First-principles data

* Ca2MnTaO6 (P21/m), at 300 K: r2SCAN+U 50% thermal conductivity accumulation frequency at 100 nm grain size 87 cm-1, 90% thermal conductivity accumulation frequency at 100 nm grain size 339 cm-1
* monoclinic AgBiO2 (P2_1/m, No. 11), T = 600 K: r2SCAN+rVV10 50% thermal conductivity accumulation frequency at 100 nm grain size 40 cm-1, 90% thermal conductivity accumulation frequency at 100 nm grain size 224 cm-1
* K2PbO3 (Cmc21), at 300 K: r²SCAN 50% thermal conductivity accumulation frequency at 100 nm grain size 49 cm-1, 90% thermal conductivity accumulation frequency at 100 nm grain size 359 cm-1
* orthorhombic AuF (Pnma, No. 62), T = 300 K: r2SCAN+rVV10 50% thermal conductivity accumulation frequency at 100 nm grain size 67 cm-1, 90% thermal conductivity accumulation frequency at 100 nm grain size 181 cm-1
* triclinic MgTiO3 (P-1, No. 2), T = 600 K: r²SCAN 50% thermal conductivity accumulation frequency at 100 nm grain size 92 cm-1, 90% thermal conductivity accumulation frequency at 100 nm grain size 332 cm-1
* triclinic Sr3Al3N5 (P-1, No. 2), T = 600 K: r²SCAN 50% thermal conductivity accumulation frequency at 100 nm grain size 65 cm-1, 90% thermal conductivity accumulation frequency at 100 nm grain size 395 cm-1
* BiCrNbO6 (Cmm2), at 600 K: r2SCAN+U 50% thermal conductivity accumulation frequency at 100 nm grain size 80 cm-1, 90% thermal conductivity accumulation frequency at 100 nm grain size 360 cm-1
* wurtzite-stannite Ag2ZnSiS4, T = 300 K: r²SCAN 50% thermal conductivity accumulation frequency at 100 nm grain size 35 cm-1, 90% thermal conductivity accumulation frequency at 100 nm grain size 120 cm-1
* monoclinic CuGeO3 (P2_1/c, No. 14), T = 300 K: r²SCAN 50% thermal conductivity accumulation frequency at 100 nm grain size 100 cm-1, 90% thermal conductivity accumulation frequency at 100 nm grain size 257 cm-1
* rhombohedral Ba6Lu2W3O18 (R-3m, No. 166), T = 300 K: r²SCAN 50% thermal conductivity accumulation frequency at 100 nm grain size 73 cm-1, 90% thermal conductivity accumulation frequency at 100 nm grain size 296 cm-1
* orthorhombic Mg2(PO4)(OH) (Pnma, No. 62), T = 300 K: r²SCAN 90% thermal conductivity accumulation frequency at 100 nm grain size 282 cm-1
* orthorhombic Al(OH)3 (P2_12_12_1, No. 19), T = 300 K: r²SCAN 50% thermal conductivity accumulation frequency at 100 nm grain size 141 cm-1, 90% thermal conductivity accumulation frequency at 100 nm grain size 272 cm-1
* rhombohedral K2MnU3O11 (R-3c, No. 167), T = 600 K: r2SCAN+U 50% thermal conductivity accumulation frequency at 100 nm grain size 56 cm-1, 90% thermal conductivity accumulation frequency at 100 nm grain size 677 cm-1
* triclinic ZnIn2Se3S (P1, No. 1), T = 300 K: r2SCAN+rVV10 50% thermal conductivity accumulation frequency at 100 nm grain size 42 cm-1, 90% thermal conductivity accumulation frequency at 100 nm grain size 77 cm-1
* rhombohedral Zn3GaAlSe6 (R3, No. 146), T = 600 K: r²SCAN 50% thermal conductivity accumulation frequency at 100 nm grain size 41 cm-1, 90% thermal conductivity accumulation frequency at 100 nm grain size 73 cm-1
* monoclinic ordered Sr0.2Ca0.8Se (C2/m, No. 12), T = 300 K: r2SCAN+rVV10 50% thermal conductivity accumulation frequency at 100 nm grain size 87 cm-1, 90% thermal conductivity accumulation frequency at 100 nm grain size 138 cm-1
* wurtzite-derived ZnTiN2, T = 300 K: r²SCAN 50% thermal conductivity accumulation frequency at 100 nm grain size 91 cm-1, 90% thermal conductivity accumulation frequency at 100 nm grain size 198 cm-1